Crystal & Symmetry & Case & Theory & Result \\
\hline
Y2ZnO4 & C2/m, #12 & Mg_Y, site 4i at 0.11 0 0.45 & r2SCAN with HSE06 band edges & (0/-) CTL above the VBM 1.18 eV; (0/-) CTL below the CBM 3.45 eV \\
Cu3Zn4Ga & Pmma, #51 & - & r2SCAN & n(Cu 3d) per atom summed over filled states 9.8; copper 3d band centre (filled states only, Fermi level at zero) -3.51 eV; n(Zn 3d) per atom summed over filled states 10; zinc 3d band centre (filled states only, Fermi level at zero) -8.00 eV; n(Ga 4s) per atom summed over filled states 1.5; gallium 4s band centre (filled states only, Fermi level at zero) -7.32 eV \\
TiFePtAl & F-43m, #216 & - & r2SCAN+SOC & MAE density -3.27 MJ/m³; MCA energy -1.1 meV per magnetic atom \\
C14H12O10Pb2S2 & P2_1/c, #14 & - & r2SCAN+rVV10 & VB1–VB2 splitting 0.00 eV \\